DFT results

| formula | symmetry | theory | lowest optical phonon at the zone centre (negative if imaginary) [cm⁻¹] |
|---|---|---|---|
| PdCuSc2 | Fm-3m | vdW-DF2 | 77.11 |